monoclinic PdMn2Cl8 (C2/m, no. 12)
functional: r²SCAN+U+rVV10
electron mass (along b): 7.1 m_e
electron mass (at 8° from c): 30 m_e